Computed values

formula, space group, method, density of electronic states at ε_F [per eV per atom]
Sn₄Te₃Se, P2/c, r²SCAN+rVV10, 0.004